Task: estimate the r2SCAN meta-GGA result for CrMnFe in I4mm.
Answer: energy of formation 0.1 eV/atom

Q: What does r2SCAN meta-GGA give for barium indium tungsten oxide (Ba₃In₂WO₉) in No. 164?
A: The energy of formation is -2.6 eV/atom.